Simulation summary

r2SCAN+U+rVV10 predicts that monoclinic Tl<sub>5</sub>Ti<sub>2</sub>Cl<sub>12</sub> [C2] has a cell volume of 1060 Å³ and a number of atoms in the cell of 38.

r2SCAN meta-GGA predicts that monoclinic Ba<sub>3</sub>HfTi<sub>2</sub>O<sub>9</sub> [Cm] has a volume of the conventional unit cell of 401.7 Å³ and a number of formula units Z of 2.

DFT (PBEsol) gives CuZn2AlS4 [I-42m] a unit-cell volume (16 atoms) of 298.0 Å³.

DFT (PBEsol) predicts that monoclinic Au<sub>2</sub>Cu<sub>3</sub>Al<sub>2</sub> [C2/m] has a unit cell volume (14 atoms) of 195.0 Å³ and a volume per atom of 13.93 Å³.